We ran r²SCAN on Na2LiRhH6 (#164) and found that its avg. Bader charge (Na) is 0.86 e, its avg. Bader charge (Li) is 0.88 e, its avg. Bader charge (Rh) is -0.01 e and its avg. Bader charge (H) is -0.43 e.
When Mn5(SO4)(OH)8 (#2) is calculated with r2SCAN+U, the avg. Bader charge (Mn) is 1.56 e, the avg. Bader charge (H) is 0.58 e, the avg. Bader charge (S) is 4.03 e and the avg. Bader charge (O) is -1.37 e.
We ran r²SCAN on In2AsSe (R-3m) and found that its avg. Bader charge (In) is 0.90 e, its avg. Bader charge (As) is -0.89 e and its avg. Bader charge (Se) is -0.91 e.
When Ba4LaTa3O12 (Im-3m) is calculated with r²SCAN, the avg. Bader charge (Ba) is 1.57 e, the avg. Bader charge (La) is 1.99 e, the avg. Bader charge (Ta) is 2.75 e and the avg. Bader charge (O) is -1.38 e.
When Ca3Th2ZrP6 (C2/m) is calculated with r²SCAN, the avg. Bader charge (Ca) is 1.45 e, the avg. Bader charge (Th) is 2.08 e, the avg. Bader charge (Zr) is 1.95 e and the avg. Bader charge (P) is -1.75 e.
When Sc4AsS4 (#87) is calculated with r²SCAN, the avg. Bader charge (Sc) is 1.76 e, the avg. Bader charge (As) is -1.42 e and the avg. Bader charge (S) is -1.40 e.
We ran r²SCAN on SrGeOS (#57) and found that its avg. Bader charge (Sr) is 1.56 e, its avg. Bader charge (Ge) is 1.08 e, its avg. Bader charge (O) is -1.36 e and its avg. Bader charge (S) is -1.28 e.
When CaHfWO6 (#163) is calculated with r²SCAN, the avg. Bader charge (Ca) is 1.68 e, the avg. Bader charge (Hf) is 2.70 e, the avg. Bader charge (W) is 3.15 e and the avg. Bader charge (O) is -1.25 e.
We ran r2SCAN+rVV10 on CaSb3O4Br3 (#107) and found that its avg. Bader charge (Ca) is 1.58 e, its avg. Bader charge (Sb) is 1.87 e, its avg. Bader charge (O) is -1.31 e and its avg. Bader charge (Br) is -0.65 e.
We ran r2SCAN+rVV10 on La4Te3S4 (#12) and found that its avg. Bader charge (La) is 1.87 e, its avg. Bader charge (Te) is -0.82 e and its avg. Bader charge (S) is -1.26 e.
We ran r²SCAN on HfVFe (#74) and found that its avg. Bader charge (Hf) is 1.18 e, its avg. Bader charge (V) is 0.07 e and its avg. Bader charge (Fe) is -1.25 e.
When Cs3CuMn2Cl9 (#12) is calculated with r2SCAN+U+rVV10, the avg. Bader charge (Cs) is 0.87 e, the avg. Bader charge (Cu) is 1.00 e, the avg. Bader charge (Mn) is 1.48 e and the avg. Bader charge (Cl) is -0.73 e.
We ran r2SCAN+rVV10 on Cs2AgLaI6 (#164) and found that its avg. Bader charge (Cs) is 0.86 e, its avg. Bader charge (Ag) is 0.34 e, its avg. Bader charge (La) is 1.83 e and its avg. Bader charge (I) is -0.65 e.
We ran r²SCAN on Sc4ZrAl2 (#166) and found that its avg. Bader charge (Sc) is 1.07 e, its avg. Bader charge (Zr) is 0.26 e and its avg. Bader charge (Al) is -2.27 e.
When Ni4CuGa3 (#123) is calculated with r²SCAN, the avg. Bader charge (Ni) is -0.26 e, the avg. Bader charge (Cu) is 0.00 e and the avg. Bader charge (Ga) is 0.34 e.
We ran r²SCAN on Pt2Ge3 (#167) and found that its avg. Bader charge (Pt) is -0.86 e and its avg. Bader charge (Ge) is 0.57 e.
When Cs2CdHfTe4 (#70) is calculated with r2SCAN+rVV10, the avg. Bader charge (Cs) is 0.80 e, the avg. Bader charge (Cd) is 0.49 e, the avg. Bader charge (Hf) is 1.71 e and the avg. Bader charge (Te) is -0.95 e.
When Ca2BiIrO6 (#14) is calculated with r²SCAN, the avg. Bader charge (Ca) is 1.60 e, the avg. Bader charge (Bi) is 1.95 e, the avg. Bader charge (Ir) is 1.98 e and the avg. Bader charge (O) is -1.19 e.
When YMg3Ag2 (P6/mmm) is calculated with r²SCAN, the avg. Bader charge (Y) is 1.56 e, the avg. Bader charge (Mg) is 1.24 e and the avg. Bader charge (Ag) is -2.63 e.
We ran r²SCAN on Tl4P2O7 (#15) and found that its avg. Bader charge (Tl) is 0.77 e, its avg. Bader charge (P) is 3.84 e and its avg. Bader charge (O) is -1.54 e.
We ran r²SCAN on HfAuZn (#189) and found that its avg. Bader charge (Hf) is 1.79 e, its avg. Bader charge (Au) is -1.80 e and its avg. Bader charge (Zn) is 0.01 e.
When Ho3ReO7 (#20) is calculated with r²SCAN, the avg. Bader charge (Ho) is 2.21 e, the avg. Bader charge (Re) is 2.59 e and the avg. Bader charge (O) is -1.32 e.
When Ni8Ge2As (C2/m) is calculated with r²SCAN, the avg. Bader charge (Ni) is -0.01 e, the avg. Bader charge (Ge) is 0.13 e and the avg. Bader charge (As) is -0.20 e.
When C13H9Fe2NO6S (P-1) is calculated with r2SCAN+rVV10, the avg. Bader charge (N) is -1.31 e, the avg. Bader charge (H) is 0.08 e, the avg. Bader charge (Fe) is 0.87 e, the avg. Bader charge (C) is 0.49 e, the avg. Bader charge (O) is -1.20 e and the avg. Bader charge (S) is -0.27 e.
When C10H5BrCl2N2 (#4) is calculated with r2SCAN+rVV10, the avg. Bader charge (C) is 0.25 e, the avg. Bader charge (H) is 0.10 e, the avg. Bader charge (N) is -1.29 e, the avg. Bader charge (Br) is -0.01 e and the avg. Bader charge (Cl) is -0.22 e.
When SrLaB12 (#225) is calculated with r²SCAN, the avg. Bader charge (Sr) is 1.50 e, the avg. Bader charge (La) is 1.81 e and the avg. Bader charge (B) is -0.28 e.
When Ni15AlSb4 (P4/mmm) is calculated with r²SCAN, the avg. Bader charge (Ni) is -0.22 e, the avg. Bader charge (Al) is 1.94 e and the avg. Bader charge (Sb) is 0.33 e.
When SmIr3B2 (P6/mmm) is calculated with r²SCAN, the avg. Bader charge (Sm) is 1.67 e, the avg. Bader charge (Ir) is -0.58 e and the avg. Bader charge (B) is 0.03 e.
We ran r2SCAN+U on V3O3(PO4)2 (#14) and found that its avg. Bader charge (V) is 2.26 e, its avg. Bader charge (P) is 3.90 e and its avg. Bader charge (O) is -1.33 e.
We ran r²SCAN on Ba5Al3F19 (I4/m) and found that its avg. Bader charge (Ba) is 1.75 e, its avg. Bader charge (Al) is 2.64 e and its avg. Bader charge (F) is -0.88 e.
When VN (#109) is calculated with r²SCAN, the avg. Bader charge (V) is 1.48 e and the avg. Bader charge (N) is -1.48 e.
When La2Ag2SnSi (#156) is calculated with r²SCAN, the avg. Bader charge (La) is 1.55 e, the avg. Bader charge (Ag) is -0.63 e, the avg. Bader charge (Sn) is -0.83 e and the avg. Bader charge (Si) is -1.01 e.